Computed values

When monoclinic PuRb₂Br₂Cl₄ (space group C2/m) is calculated with r2SCAN+U, the volume of the conventional unit cell is 610.4 Å³ and the number of formula units Z is 2.
We ran HSE06 on tetragonal GaRu₂La₂Si (space group P4mm) and found that its cell volume is 133.4 Å³, its number of formula units Z is 1 and its volume per atom is 22.23 Å³.